Simulation summary

- orthorhombic TlSbF8 (Amm2): WC (remark: doubtful: it relaxed to a cell whose proportions differ from the given one's by over 8%) volume of the conventional unit cell (Z = 2) 275.4 Å³, volume per atom 13.77 Å³
- zinc-blende GaAs (F-43m): LDA volume of the conventional unit cell (8 atoms) 178.6 Å³